Computed values

podlesnoite (BaC2Ca2F2O6) was studied in r²SCAN, where its B_0 equals 66 GPa.
BiIn4Sb3 in P-43m was studied in r2SCAN+rVV10, where its total magnetic moment per atom equals 0.00 μB per atom.
Hole transport in Ba2S2Se2Sn in P21/m was studied in HSE06+SOC, where its maximum PF/τ at room temperature equals 5.0 ×10¹⁰ W/(m K² s), its maximum PF/τ at 600 K equals 12 ×10¹⁰ W/(m K² s) and its maximum PF/τ at 900 K equals 17 ×10¹⁰ W/(m K² s).
Within HSE06+D3(BJ), C10H4Sb2S2 in P21/c is found to have a calculated bandgap energy of 0.00 eV.